Simulation summary

- Ca13Pt2 (P-1, triclinic): r²SCAN ħω_p 2.36 eV, RMS Fermi velocity 3.05 ×10⁵ m/s, λ × ρ0 29.5 ×10⁻¹⁶ Ω m², minimum plasma frequency 2.25 eV, maximum Drude plasma frequency 2.44 eV, best-axis ρλ 26.8 ×10⁻¹⁶ Ω m²